Computed values

- orthorhombic La2Ni2Zn in Immm: DFT-r2SCAN cell volume V 203.4 Å³, number of atoms in the cell 10, volume per atom 20.34 Å³